DFT results

[r2SCAN meta-GGA] Al₄RhGe [I4₁/amd, No. 141]: reflectance (λ = 450 nm) = 54 %, reflectance (λ = 550 nm) = 49 %, reflectance (λ = 633 nm) = 48 %, reflectance (λ = 650 nm) = 47 %
[r2SCAN meta-GGA] RuMn₂V [F4̄3m, No. 216]: reflectance (λ = 450 nm) = 56 %, reflectance (λ = 550 nm) = 58 %, reflectance (λ = 633 nm) = 55 %, reflectance (λ = 650 nm) = 54 %
[r2SCAN meta-GGA] CaLaPdAg [F-43m]: reflectance (λ = 450 nm) = 37 %, reflectance (λ = 550 nm) = 56 %, reflectance (λ = 633 nm) = 49 %, reflectance (λ = 650 nm) = 48 %
[r2SCAN meta-GGA] InMg₄Ca₅ [P4/mmm, No. 123]: reflectance (λ = 450 nm) = 57 %, reflectance (λ = 550 nm) = 59 %, reflectance (λ = 633 nm) = 62 %, reflectance (λ = 650 nm) = 63 %
[r2SCAN meta-GGA] InZn₃Zr₂ [Fmmm, No. 69]: reflectance (λ = 450 nm) = 41 %, reflectance (λ = 550 nm) = 47 %, reflectance (λ = 633 nm) = 50 %, reflectance (λ = 650 nm) = 51 %
[r2SCAN meta-GGA] Al₂Pt₉W [P4/mmm, No. 123]: reflectance (λ = 450 nm) = 61 %, reflectance (λ = 550 nm) = 62 %, reflectance (λ = 633 nm) = 60 %, reflectance (λ = 650 nm) = 60 %
[r2SCAN meta-GGA] VNbCP [P6₃mc, No. 186]: reflectance (λ = 450 nm) = 48 %, reflectance (λ = 550 nm) = 50 %, reflectance (λ = 633 nm) = 53 %, reflectance (λ = 650 nm) = 54 %
[r2SCAN meta-GGA] InZnPdBa [R3m, No. 160]: reflectance (λ = 450 nm) = 32 %, reflectance (λ = 550 nm) = 67 %, reflectance (λ = 633 nm) = 66 %, reflectance (λ = 650 nm) = 65 %
[r2SCAN meta-GGA] ordered Hf₀.₅Ti₁.₅As [I4mm, No. 107]: reflectance (λ = 450 nm) = 46 %, reflectance (λ = 550 nm) = 50 %, reflectance (λ = 633 nm) = 54 %, reflectance (λ = 650 nm) = 55 %
[r2SCAN meta-GGA] La6CoIn [C2/m]: reflectance (λ = 450 nm) = 57 %, reflectance (λ = 550 nm) = 60 %, reflectance (λ = 633 nm) = 63 %, reflectance (λ = 650 nm) = 63 %
[r2SCAN meta-GGA] Zr₅S₄ [I4/m, No. 87]: reflectance (λ = 450 nm) = 42 %, reflectance (λ = 550 nm) = 44 %, reflectance (λ = 633 nm) = 49 %, reflectance (λ = 650 nm) = 50 %
[r2SCAN meta-GGA] Ni₂TaZr₃ [Fmm2, No. 42]: reflectance (λ = 450 nm) = 53 %, reflectance (λ = 550 nm) = 63 %, reflectance (λ = 633 nm) = 65 %, reflectance (λ = 650 nm) = 65 %
[r2SCAN meta-GGA] La2NiPd3Al2 [P3m1]: reflectance (λ = 450 nm) = 43 %, reflectance (λ = 550 nm) = 52 %, reflectance (λ = 633 nm) = 50 %, reflectance (λ = 650 nm) = 50 %
[r2SCAN+rVV10] Y3Te2Se [I4/mmm]: reflectance (λ = 450 nm) = 14 %, reflectance (λ = 550 nm) = 32 %, reflectance (λ = 633 nm) = 60 %, reflectance (λ = 650 nm) = 63 %
[r2SCAN meta-GGA] RuMnLaC₂ [I4̄m2, No. 119]: reflectance (λ = 450 nm) = 46 %, reflectance (λ = 550 nm) = 50 %, reflectance (λ = 633 nm) = 51 %, reflectance (λ = 650 nm) = 52 %
[r2SCAN meta-GGA] Rh₃TiLa₂Ge₄ [P4̄m2, No. 115]: reflectance (λ = 450 nm) = 43 %, reflectance (λ = 550 nm) = 47 %, reflectance (λ = 633 nm) = 53 %, reflectance (λ = 650 nm) = 54 %
[r2SCAN meta-GGA] InZn₄Au₅ [P4/mmm, No. 123]: reflectance (λ = 450 nm) = 79 %, reflectance (λ = 550 nm) = 76 %, reflectance (λ = 633 nm) = 76 %, reflectance (λ = 650 nm) = 76 %
[r2SCAN meta-GGA] AlPtNi₂ [I4̄m2, No. 119]: reflectance (λ = 450 nm) = 59 %, reflectance (λ = 550 nm) = 63 %, reflectance (λ = 633 nm) = 65 %, reflectance (λ = 650 nm) = 65 %
[r2SCAN meta-GGA] V₃NbC₂P₂ [P3m1, No. 156]: reflectance (λ = 450 nm) = 48 %, reflectance (λ = 550 nm) = 51 %, reflectance (λ = 633 nm) = 52 %, reflectance (λ = 650 nm) = 53 %
[r2SCAN+rVV10] Ag5PdTe6 [C2/m]: reflectance (λ = 450 nm) = 25 %, reflectance (λ = 550 nm) = 66 %, reflectance (λ = 633 nm) = 76 %, reflectance (λ = 650 nm) = 76 %
[r2SCAN meta-GGA] GaIr₃La₂ [R3̄m, No. 166]: reflectance (λ = 450 nm) = 52 %, reflectance (λ = 550 nm) = 52 %, reflectance (λ = 633 nm) = 56 %, reflectance (λ = 650 nm) = 58 %
[r2SCAN meta-GGA] Al₆Ga₁₂Zn [R3̄, No. 148]: reflectance (λ = 450 nm) = 78 %, reflectance (λ = 550 nm) = 81 %, reflectance (λ = 633 nm) = 83 %, reflectance (λ = 650 nm) = 83 %
[r2SCAN meta-GGA] GaInMg₅ [P4/mmm, No. 123]: reflectance (λ = 450 nm) = 76 %, reflectance (λ = 550 nm) = 72 %, reflectance (λ = 633 nm) = 78 %, reflectance (λ = 650 nm) = 77 %
[r2SCAN meta-GGA] V2Ru5P [Pbam]: reflectance (λ = 450 nm) = 65 %, reflectance (λ = 550 nm) = 63 %, reflectance (λ = 633 nm) = 64 %, reflectance (λ = 650 nm) = 64 %
[r2SCAN meta-GGA] Al₈YLa₃ [R3m, No. 160]: reflectance (λ = 450 nm) = 59 %, reflectance (λ = 550 nm) = 62 %, reflectance (λ = 633 nm) = 59 %, reflectance (λ = 650 nm) = 60 %
[r2SCAN meta-GGA] MnAgOSe [P4/nmm, No. 129]: reflectance (λ = 450 nm) = 23 %, reflectance (λ = 550 nm) = 16 %, reflectance (λ = 633 nm) = 9 %, reflectance (λ = 650 nm) = 11 %
[r2SCAN meta-GGA] Fe2PtCu [Cmmm]: reflectance (λ = 450 nm) = 53 %, reflectance (λ = 550 nm) = 60 %, reflectance (λ = 633 nm) = 61 %, reflectance (λ = 650 nm) = 61 %
[r2SCAN meta-GGA] NbZrGe [P4/nmm, No. 129]: reflectance (λ = 450 nm) = 53 %, reflectance (λ = 550 nm) = 50 %, reflectance (λ = 633 nm) = 50 %, reflectance (λ = 650 nm) = 51 %
[r2SCAN+rVV10] AgBa₂N [Cmcm, No. 63]: reflectance (λ = 450 nm) = 47 %, reflectance (λ = 550 nm) = 47 %, reflectance (λ = 633 nm) = 46 %, reflectance (λ = 650 nm) = 46 %
[r2SCAN meta-GGA] RhCoTa₄ [P4/mcc, No. 124]: reflectance (λ = 450 nm) = 55 %, reflectance (λ = 550 nm) = 58 %, reflectance (λ = 633 nm) = 61 %, reflectance (λ = 650 nm) = 62 %
[r2SCAN meta-GGA] Sn₂InPt₂RhY₃ [Amm2, No. 38]: reflectance (λ = 450 nm) = 48 %, reflectance (λ = 550 nm) = 49 %, reflectance (λ = 633 nm) = 46 %, reflectance (λ = 650 nm) = 46 %
[r2SCAN meta-GGA] Hf₂B₃ [Cmcm, No. 63]: reflectance (λ = 450 nm) = 46 %, reflectance (λ = 550 nm) = 46 %, reflectance (λ = 633 nm) = 46 %, reflectance (λ = 650 nm) = 46 %